First-principles data

Al4SiO8 (space group C2/m, no. 12) was studied in Boltzmann equation in the hybrid HSE06, where its wave-like tunneling fraction of κL at 300 K from the Boltzmann transport equation with HSE06 equals 1.94 %, its anisotropy factor κ_lat(max)/κ_lat(min) at T = 300 K from the BTE with the HSE06 hybrid functional equals 2.48, its κL along the lowest-κL direction (HSE06, 300 K) equals 17.2 W/mK, its mean relative phonon linewidth at 300 K (BTE, HSE06) equals 1.00 % and its average lattice thermal conductivity at 300 K from the Boltzmann transport equation (HSE06) equals 28.22 W/mK.
Within Boltzmann equation in the hybrid HSE06, spinel MnFe2O4 is found to have a wave-like tunneling fraction of κL at 300 K from the Boltzmann transport equation with HSE06 of 3.90 % and a mean relative phonon linewidth at 300 K (BTE, HSE06) of 2.49 %.
CdAu2O4 (space group I41/amd, no. 141) was studied in Boltzmann equation in the hybrid HSE06, where its wave-like tunneling fraction of κL at 300 K from the Boltzmann transport equation with HSE06 equals 3.52 %, its anisotropy factor κ_lat(max)/κ_lat(min) at T = 300 K from the BTE with the HSE06 hybrid functional equals 11.22, its LTC in the most thermally resistive direction at 300 K from the phonon Boltzmann equation at the HSE06 level equals 1.74 W/mK, its mean relative phonon linewidth at 300 K (HSE06) equals 1.6 % and its Tr(κph)/3 at 300 K at the HSE06 level equals 13.61 W/mK.
Within Boltzmann equation in the hybrid HSE06, CaSn(BO3)2 (space group R-3, no. 148) is found to have a wave-like tunneling fraction of κL at 300 K from the Boltzmann transport equation with HSE06 of 2.25 %, an anisotropy factor κ_lat(max)/κ_lat(min) at T = 300 K from the BTE with the HSE06 hybrid functional of 1.76, a LTC in the most thermally resistive direction at 300 K from the phonon Boltzmann equation at the HSE06 level of 7.21 W/mK, a mean relative phonon linewidth at 300 K (HSE06) of 1.2 % and an average lattice thermal conductivity at 300 K from the Boltzmann transport equation (HSE06) of 10.84 W/mK.
MgZrO3 (space group R3c, no. 161) was studied in Boltzmann equation in the hybrid HSE06, where its wave-like tunneling fraction of κL at 300 K from the Boltzmann transport equation with HSE06 equals 3.72 %, its anisotropy factor κ_lat(max)/κ_lat(min) at T = 300 K from the BTE with the HSE06 hybrid functional equals 1.12, its LTC in the most thermally resistive direction at 300 K from the phonon Boltzmann equation at the HSE06 level equals 9.90 W/mK, its mean relative phonon linewidth at 300 K (BTE, HSE06) equals 1.57 %, its average lattice thermal conductivity at 300 K from the Boltzmann transport equation (HSE06) equals 10.31 W/mK and its average lattice thermal conductivity at 300 K for a grain size of 20 nm (HSE06) equals 3.87 W/mK.
Within Boltzmann equation in the hybrid HSE06, In2MoO6 (space group P42/mnm) is found to have a wave-like tunneling fraction of κL at 300 K from the Boltzmann transport equation with HSE06 of 11.82 %, an anisotropy factor κ_lat(max)/κ_lat(min) at T = 300 K from the BTE with the HSE06 hybrid functional of 1.08, a LTC in the most thermally resistive direction at 300 K from the phonon Boltzmann equation at the HSE06 level of 5.54 W/mK, a mean relative phonon linewidth at 300 K (BTE, HSE06) of 4.59 % and a Tr(κph)/3 at 300 K at the HSE06 level of 5.84 W/mK.